First-principles data

Q: What does r2SCAN shifted to the HSE06 gap give for MgSeO4 (I-4)?
A: The zero-frequency electronic refractive index is 1.49, the high-frequency dielectric constant is 2.22, the index of refraction at 589 nm is 1.50, the Δn(λ → ∞) is 0.013, the double refraction for 589 nm light is 0.014 and the ν$_{d}$ is 57.